Computed values

[DFT (r2SCAN)] Ca2Pd3PtSn4 (#115): theoretical density = 7.96 g/cm3
[DFT (r2SCAN)] CoP2 (#18): theoretical density = 5.16 g/cm3, formation energy with respect to competing phases = 22 meV per atom, E_coh = 4.33 eV/atom [measured: CoP2 (monoclinic, P21/c): density = 5.08 g/cm³ (300 K)]
[DFT (r2SCAN)] TmCrGe (#139): theoretical density = 8.39 g/cm3, formation energy with respect to competing phases = 1 meV per atom, Fermi-level density of states = 0.34 per eV per atom
[hybrid DFT (HSE06)] CuAg3Cd2I8 (#5): theoretical density = 5.026 g/cm3, average nearest-neighbor distance ⟨d_NN⟩ = 2.768 Å, lattice parameter along the a axis = 9.185 Å, lattice parameter b = 12.74 Å, c = 9.189 Å, cell angle beta (conventional cell) = 90.04 deg
[r2SCAN+rVV10] Li2C2 (Immm): theoretical density = 1.36 g/cm3, formation energy with respect to competing phases = 20 meV per atom, E_coh = 4.73 eV/atom [measured: density = 1.3 g/cm³ (orthorhombic)]
[r2SCAN+rVV10] glassy B-Zn-Al-Ca-O (cation ratio B:Zn:Al:Ca = 45:22:17:16) (remark: a learned potential made the glass): density (d) = 3.124 g/cm3, modulus of elasticity in tension = 69.155 GPa, ⟨CN_cation⟩ = 4.151, average bond length d_avg = 1.857 Å, ΔE_form = -2.630 eV/atom
[DFT (PBEsol)] SrMo2O4 (Imma): theoretical density = 6.577 g/cm3, average nearest-neighbor distance ⟨d_NN⟩ = 2.150 Å, lattice parameter along the a axis = 6.961 Å, lattice parameter b = 6.962 Å, c = 7.159 Å, Sr-site bond length averaged over the 4 nearest neighbours = 2.364 Å
[r2SCAN+rVV10] LaNbS4 (#7): theoretical density = 4.88 g/cm3, formation energy with respect to competing phases = 107 meV per atom, E_coh = 5.48 eV/atom
[DFT (r2SCAN)] Ba2NiC2 (P-3m1): theoretical density = 5.20 g/cm3, E_coh = 4.93 eV/atom, Fermi-level density of states = 0.458 per eV per atom
[DFT (PBEsol)] CaPd2Au4 (#139): theoretical density = 13.71 g/cm3, formation energy with respect to competing phases = -7 meV per atom, Fermi-level density of states = 0.34 per eV per atom
[DFT (r2SCAN)] Sr2CeMnO6 (#14): theoretical density = 5.78 g/cm3, formation energy with respect to competing phases = 50 meV per atom, E_coh = 5.79 eV/atom
[DFT (r2SCAN)] Y2PtGe (Pmn21): theoretical density = 8.13 g/cm3, formation energy with respect to competing phases = 13 meV per atom, E_coh = 5.64 eV/atom, Fermi-level density of states = 0.11 per eV per atom
[DFT (r2SCAN)] CaNi2O4 (P2/c): theoretical density = 4.70 g/cm3, formation energy with respect to competing phases = 55 meV per atom, E_coh = 4.92 eV/atom
[DFT (r2SCAN)] delafossite AgCrO2: theoretical density = 6.70 g/cm3, formation energy with respect to competing phases = -30 meV per atom, E_coh = 4.68 eV/atom [measured: density = 6.63 g/cm³ (delafossite type)]
[DFT (r2SCAN)] AuCu3-type YIn3 (Pm-3m), no spin: theoretical density = 7.33 g/cm3, E_coh = 3.36 eV/atom, Fermi-level density of states = 0.489 per eV per atom
[DFT (r2SCAN)] Y3BiO6 (#36): theoretical density = 6.57 g/cm3
[DFT (r2SCAN)] Pd2AlSi (#4): theoretical density = 7.90 g/cm3, formation energy with respect to competing phases = 57 meV per atom, E_coh = 4.78 eV/atom, Fermi-level density of states = 0.33 per eV per atom
[r2SCAN+rVV10] ZnAl2SnO6 (#4): theoretical density = 5.42 g/cm3, formation energy with respect to competing phases = 117 meV per atom, E_coh = 5.51 eV/atom
[r2SCAN+rVV10] amorphous Al50Si50 oxynitride with 9% N (remark: a learned potential made the glass): density (d) = 2.770 g/cm3, modulus of elasticity in tension = 116 GPa, ⟨CN_cation⟩ = 4.23, average bond length d_avg = 1.734 Å, ΔE_form = -2.85 eV/atom
[DFT (r2SCAN)] KY2PS2 (P-3m1): theoretical density = 3.47 g/cm3, formation energy with respect to competing phases = 6 meV per atom, E_coh = 5.14 eV/atom
[DFT (r2SCAN)] La3NiAlS7 (P63): theoretical density = 4.43 g/cm3, formation energy with respect to competing phases = -16 meV per atom, E_coh = 5.35 eV/atom
[DFT (r2SCAN)] amorphous iron-cobalt-boron (49 at.% Fe, 18 at.% Co and 33 at.% B) (remark: a learned potential made the glass): density (d) = 7.308 g/cm3, average coordination number = 11.9, average bond length d_avg = 2.380 Å, ΔE_form = -0.0406 eV/atom
[DFT (r2SCAN)] MnPt12Sn3 (#123): theoretical density = 17.88 g/cm3, formation energy with respect to competing phases = 5 meV per atom, E_coh = 5.49 eV/atom, Fermi-level density of states = 0.50 per eV per atom
[r2SCAN+rVV10] glassy germanium-arsenic-tellurium-selenium (10 at.% Ge, 19 at.% As, 21 at.% Te and 50 at.% Se) (remark: a learned potential made the glass): density (d) = 4.632 g/cm3, modulus of elasticity in tension = 16.228 GPa, average coordination number = 2.420, average bond length d_avg = 2.480 Å, ΔE_form = -0.039 eV/atom
[r2SCAN+rVV10] TiTaBi2 (#129): theoretical density = 10.99 g/cm3, formation energy with respect to competing phases = 144 meV per atom, E_coh = 4.60 eV/atom, Fermi-level density of states = 0.58 per eV per atom
[DFT (r2SCAN)] SrSc2O2 (C2/m): theoretical density = 3.26 g/cm3, formation energy with respect to competing phases = 155 meV per atom, E_coh = 5.52 eV/atom, Fermi-level density of states = 0.27 per eV per atom
[DFT (r2SCAN)] Li5NbO4 (#59): theoretical density = 2.99 g/cm3, formation energy with respect to competing phases = 334 meV per atom, E_coh = 4.47 eV/atom
[r2SCAN+rVV10] BiMo2O7 (#63): theoretical density = 6.33 g/cm3, formation energy with respect to competing phases = 6 meV per atom, E_coh = 5.42 eV/atom, Fermi-level density of states = 0.09 per eV per atom
[r2SCAN+rVV10] amorphous Sn71Ga16Zn13 oxide (remark: a learned potential made the glass): mass per unit volume = 6.24 g/cm3
[r2SCAN+rVV10] Rb2ClF·2H2O (#25): theoretical density = 2.55 g/cm3, E_coh = 3.54 eV/atom
[DFT (r2SCAN)] Zr2TiN4 (#11): theoretical density = 6.02 g/cm3, formation energy with respect to competing phases = 61 meV per atom, E_coh = 6.74 eV/atom
[DFT (r2SCAN)] MgZn2Hg2Te5 (#44): theoretical density = 6.146 g/cm3, average nearest-neighbor distance ⟨d_NN⟩ = 2.725 Å, lattice parameter along the a axis = 4.487 Å, lattice parameter b = 4.496 Å, c = 31.99 Å, Zn-site bond length averaged over the 4 nearest neighbours = 2.675 Å